DFT results

Q: What does r2SCAN+SOC give for VFePt intermetallic (space group Cmcm)?
A: The magnetocrystalline anisotropy K is 7.81 MJ/m³ and the magnetic anisotropy energy (MAE) is 1.0 meV per magnetic atom.

Q: What does r2SCAN+SOC give for copper iron scandium oxide (Cu2FeScO4) (space group P-3m1)?
A: The magnetocrystalline anisotropy K is 0.60 MJ/m³ and the magnetic anisotropy energy (MAE) is 0.36 meV per magnetic atom.

Task: estimate the r2SCAN+SOC result for WCo3 (space group Pmmn).
Answer: magnetocrystalline anisotropy K 1.62 MJ/m³ and magnetic anisotropy energy (MAE) 0.16 meV per magnetic atom

Q: What does r2SCAN+SOC give for Mg2CrRh9 intermetallic (space group P4/mmm)?
A: The magnetocrystalline anisotropy K is 0.12 MJ/m³ and the magnetic anisotropy energy (MAE) is 0.12 meV per magnetic atom.

Task: estimate the r2SCAN+SOC result for cesium yttrium vanadium chloride (CsYVCl6) (space group P312).
Answer: magnetocrystalline anisotropy K -0.0036 MJ/m³, magnetic anisotropy energy (MAE) -0.0067 meV per magnetic atom and spin-only magnetisation 0.12 T

Q: What does r2SCAN+SOC give for Sr2Mn3Sb2O2 (space group I4/mmm)?
A: The magnetocrystalline anisotropy K is 0.51 MJ/m³ and the magnetic anisotropy energy (MAE) is 0.19 meV per magnetic atom.

Task: estimate the r2SCAN+SOC result for rubidium manganese sulfide (Rb2MnS3) (space group Cmce).
Answer: magnetocrystalline anisotropy K 0.086 MJ/m³, magnetic anisotropy energy (MAE) 0.095 meV per magnetic atom and spin-only magnetisation 0.20 T

Task: estimate the r2SCAN+SOC result for TiVF6 (space group R-3).
Answer: magnetocrystalline anisotropy K -0.018 MJ/m³, magnetic anisotropy energy (MAE) -0.012 meV per magnetic atom and spin-only magnetisation 0.32 T